[r2SCAN with HSE06 band edges] BiCuOSe (space group P4/nmm), Sn on Bi's site: (−/0) thermodynamic transition level above the valence band edge = 0.00 eV, (−/0) thermodynamic transition level below the conduction band edge = 1.13 eV
[r2SCAN+rVV10 with HSE06 band edges] Sr₅P₈ (space group C2/m, No. 12), Ge on the P site, atomic position 4i: 0.45, 0, 0.34 (remark: further charges may be stable): (−/+) thermodynamic transition level above the valence band edge = 0.24 eV, (−/+) thermodynamic transition level below the conduction band edge = 1.63 eV
[HSE06] yttrium molybdate (space group P4̄2₁m, No. 113), N on the O site, atomic position 4e: 0.37, 0.87, 0.69: (0/+) thermodynamic transition level above the valence band edge = 0.87 eV, (0/+) thermodynamic transition level below the conduction band edge = 4.16 eV, (−/0) thermodynamic transition level above the valence band edge = 2.36 eV, (−/0) thermodynamic transition level below the conduction band edge = 2.67 eV
[r2SCAN with HSE06 band edges] Mg2GeS4 (space group Pnma), Ge on S's site, site 8d at 0.17 0.52 0.25: (2+/3+) thermodynamic transition level above the valence band edge = 0.85 eV, (2+/3+) thermodynamic transition level below the conduction band edge = 2.65 eV, (+/2+) thermodynamic transition level above the valence band edge = 1.39 eV, (+/2+) thermodynamic transition level below the conduction band edge = 2.11 eV, (0/+) thermodynamic transition level above the valence band edge = 1.90 eV, (0/+) thermodynamic transition level below the conduction band edge = 1.59 eV
[r2SCAN] zircon-type hafnium(IV) silicate, silicon–oxygen divacancy (v_Si–v_O) (remark: v_O–v_Si can rearrange into a lower defect): (3−/2−) thermodynamic transition level above the valence band edge = 5.19 eV
[HSE06] lithium orthothioborate (space group Pnma, No. 62), interstitial S: (0/2+) thermodynamic transition level above the valence band edge = 0.45 eV, (0/2+) thermodynamic transition level below the conduction band edge = 3.68 eV, (2−/0) thermodynamic transition level above the valence band edge = 2.67 eV, (2−/0) thermodynamic transition level below the conduction band edge = 1.47 eV
[r2SCAN with HSE06 band edges] Pb4O(BO3)(PO4) (space group P21/c), F on O's site, site 4e at 0.21 0.72 0.16 (remark: further charges may be stable): (−/+) thermodynamic transition level above the valence band edge = 2.89 eV, (−/+) thermodynamic transition level below the conduction band edge = 1.02 eV
[r2SCAN with HSE06 band edges] MgAl2S4 (space group Pnma), interstitial S: (+/2+) thermodynamic transition level above the valence band edge = 0.98 eV, (+/2+) thermodynamic transition level below the conduction band edge = 3.08 eV, (0/+) thermodynamic transition level above the valence band edge = 1.27 eV, (0/+) thermodynamic transition level below the conduction band edge = 2.79 eV, (2−/0) thermodynamic transition level above the valence band edge = 3.06 eV, (2−/0) thermodynamic transition level below the conduction band edge = 1.00 eV
[HSE06] Sr₂TiO₃F₂ (space group P4/nmm, No. 129), N on the O site, Wyck. 4f, x/a = 0.75, y/b = 0.25, z/c = 0.29: (−/0) thermodynamic transition level above the valence band edge = 1.86 eV, (−/0) thermodynamic transition level below the conduction band edge = 2.10 eV
[HSE06] CuHg₂BS₄ (space group I4̄, No. 82), Cu vacancy defect: (−/0) thermodynamic transition level above the valence band edge = 0.03 eV, (−/0) thermodynamic transition level below the conduction band edge = 1.23 eV
[HSE06] K₂LiGaF₆ (space group Fm3̄m, No. 225), O on the F site: (0/+) thermodynamic transition level above the valence band edge = 1.67 eV, (0/+) thermodynamic transition level below the conduction band edge = 7.36 eV, (−/0) thermodynamic transition level above the valence band edge = 4.60 eV, (−/0) thermodynamic transition level below the conduction band edge = 4.43 eV
[r2SCAN with HSE06 band edges] CdZn3Se4 (space group P-43m), Li on Zn's site (remark: further charges may be stable): (−/0) thermodynamic transition level above the valence band edge = 0.15 eV, (−/0) thermodynamic transition level below the conduction band edge = 1.95 eV